DFT results

crystal, symmetry, case, theory, remark, result
Ag2MnGeTe4, Pmn21, -, r2SCAN+rVV10 shifted to the HSE06 gap, -, computed absorption onset energy minus bandgap 0.10 eV; optical absorption coefficient for vertical transitions at a wavelength of 589 nm 12 per μm; ideal solar cell efficiency for a 0.5 μm thick absorber with direct absorption only 28.4 %
SnS2(0001)/tetragonal GeO2(110) stack, -, -, r2SCAN+rVV10 with HSE06 band edges, -, valence band offset (SnS2 relative to GeO2) 1.99 eV; conduction band offset (SnS2 relative to GeO2) 0.53 eV
m-hafnium dioxide, -, complex of a Ca atom occupying a Hf lattice site and an In atom occupying a Hf lattice site, PBE0, the host may rearrange around Ca_Hf–In_Hf(-1); the host may rearrange around Ca_Hf(0), binding energy of the complex for (Ca_Hf–In_Hf)⁻ from Ca_Hf⁰ + In_Hf⁻ (positive = bound) 0.57 eV
Sr7Au5, C2/m, -, r²SCAN, -, average volume of strontium atoms by Bader partitioning 24.1 Å^3; average volume of gold atoms by Bader partitioning 50.3 Å^3
SiH, P-3m1, -, r2SCAN+rVV10, -, vibrational free energy F_vib at T = 50 K 133 meV per atom; vibrational free energy F_vib at T = 100 K 132 meV per atom; vibrational free energy F_vib at T = 200 K 124 meV per atom; vibrational free energy F_vib at T = 298 K 112 meV per atom; vibrational free energy F_vib at T = 600 K 46 meV per atom; vibrational free energy F_vib at T = 1000 K -88 meV per atom
Gd5Ru2O12, C2/m, at 600 K, r²SCAN, -, 50% thermal conductivity accumulation frequency 58 1/cm; 90% thermal conductivity accumulation frequency 239 1/cm
NiGeO3, R-3, -, r2SCAN+U, -, electron effective mass 0.33 m_e
Rh2Cu2Zn3, R-3m, "(0001)-oriented surface, 18.1 Å film", HSE06, -, average DOS within approximately ±0.2 eV of the Fermi level 0.334 states/eV per atom